Calculated properties

Calculations on AgBi3O6 in P2/m with r2SCANh, of the electrons alone, at long wavelengths yield an optical birefringence of 0.299 and a refractive index of 2.581.
Calculations on LuCdF5 in P2_1/c, no. 14 with PBE0, of the electrons alone, at long wavelengths yield an optical birefringence of 0.026 and a refractive index of 1.563.
Calculations on ordered Mg0.4Cd0.6Se in I-4m2, no. 119 with r2SCAN, of the electrons alone, at long wavelengths yield an optical birefringence of 0.017 and a refractive index of 2.327.
With r2SCAN, of the electrons alone, at long wavelengths, we obtain for MgNb2O4 in Pbcn, no. 60 an optical birefringence of 1.337 and a refractive index of 2.861.
With r2SCAN, of the electrons alone, at long wavelengths, we obtain for K2Si2S5 in C2/c an optical birefringence of 0.023 and a refractive index of 1.905.
Calculations on Ba8HfTi7O24 in I4mm with HSE06, of the electrons alone, at long wavelengths yield an optical birefringence of 0.086 and a refractive index of 2.202.
With r2SCAN0, of the electrons alone, at long wavelengths, we obtain for HgSi2O5 in P2_1/c, no. 14 an optical birefringence of 0.075 and a refractive index of 1.559.
With r2SCAN, of the electrons alone, at long wavelengths, we obtain for Ca2Zr7O16 in C2/m, no. 12 an optical birefringence of 0.099 and a refractive index of 2.099.
Calculations on CdInGaGeN4 in Pc, no. 7 with r2SCANh, of the electrons alone, at long wavelengths yield an optical birefringence of 0.043 and a refractive index of 2.428.
Calculations on GaSiSb in P4_12_12, no. 92 with r2SCANh, of the electrons alone, at long wavelengths yield an optical birefringence of 0.065 and a refractive index of 3.509.
Calculations on Bi2O3 in P-42_1c, no. 114 with r2SCANh, of the electrons alone, at long wavelengths yield an optical birefringence of 0.020 and a refractive index of 2.315. When Bi2O3 (monoclinic, P21/c) is measured, the refractive index is 2.45 (at 589 nm, only one index listed).
With r2SCANh, of the electrons alone, at long wavelengths, we obtain for InI2 in Pnna, no. 52 an optical birefringence of 0.108 and a refractive index of 2.094.